Calculated properties

formula & symmetry & theory & result \\
\hline
TaIn$_{17}$Sb$_{6}$S$_{36}$ & Pm & HSEsol & volume of the conventional unit cell (Z = 1) 1376 Å³; volume per atom 22.93 Å³ \\
WHf$_{2}$SiO$_{8}$ & R3m & PBEsol & unit cell volume (hexagonal axes) 916.6 Å³; number of atoms in the cell 36 \\
C$_{4}$H$_{5}$N$_{3}$O$_{5}$ & P-1 & PET-OMAD-S+D3(BJ) (machine-learned potential) & volume of the unit cell (Z = 2) 314.6 Å³ \\
Co$_{2}$SmN$_{2}$ & I4/mmm & r²SCAN & conventional cell volume (10 atoms) 115.1 Å³ \\
Zr$_{4}$AlSe$_{8}$ & F-43m & r²SCAN & cell volume (52 atoms) 1275 Å³ \\
MoWN & I4$_{1}$md & optB88-vdW & volume of the unit cell (12 atoms) 146.6 Å³ \\
CsBrF2 & P4/mmm & HSE06 & unit cell volume 110.6 Å³; number of atoms in the cell 4 \\
Zn$_{5}$CdS$_{6}$ & R3m & optB86b-vdW & volume of the conventional unit cell (hexagonal axes, 36 atoms) 742.9 Å³ \\
AcOF & F-43m & r²SCAN & conventional cell volume (Z = 4) 211.1 Å³ \\
CrRu$_{2}$Sr$_{3}$O$_{9}$ & Cmcm & PBE+U & unit cell volume 757.2 Å³; number of atoms in the cell 60 \\
4H-GeC & P63mc & GFN1-xTB (tight binding) & cell volume (Z = 4) 99.40 Å³ \\
Cu$_{2}$Te$_{2}$Se & C2/m & BEEF-vdW & conventional cell volume (Z = 2) 233.3 Å³; volume per atom 23.33 Å³ \\
Ru$_{2}$Co & Fm-3m & PBEsol & conventional cell volume 169.3 Å³; number of formula units Z 4 \\
ScZn$_{2}$SbO$_{6}$ & R3 & HSE06 & cell volume V (hexagonal axes) 332.4 Å³; number of formula units Z 3 \\
RbYTe$_{2}$O$_{6}$ & Pnma & rev-vdW-DF2 & volume of the conventional unit cell (Z = 4) 706.0 Å³; volume per atom 17.65 Å³ \\
CaAl2B28 & P1 & r²SCAN & cell volume V (62 atoms) 494.1 Å³ \\
PdZr$_{2}$As$_{3}$ & P-4m2 & PBEsol & unit cell volume 109.9 Å³; number of formula units Z 1; volume per atom 18.31 Å³ \\
K2CaXeO6 & Fm-3m & PBE & conventional cell volume (40 atoms) 592.0 Å³ \\
ScZr3Si4Te4 & P4mm & r2SCAN+rVV10 & cell volume 267.6 Å³; number of atoms in the cell 12 \\
TaMoN$_{2}$ & Pnnm & PET-MAD-S 1.6 (machine-learned potential) & unit cell volume (Z = 2) 83.34 Å³ \\
Au$_{2}$Ag$_{4}$PdMg & Fmmm & PBEsol & unit-cell volume (32 atoms) 526.7 Å³ \\
C$_{6}$Br$_{3}$F$_{3}$ & C2/c & rev-vdW-DF2 & unit cell volume (Z = 4) 820.6 Å³; volume per atom 17.10 Å³ \\
SnZnCu$_{2}$SeS$_{3}$ & Cm & r²SCAN & cell volume V 329.3 Å³; number of atoms in the cell 16 \\
Pd$_{5}$Ge & C2/m & MACE-MPA-0 (machine-learned potential) & cell volume 370.0 Å³; number of formula units Z 4 \\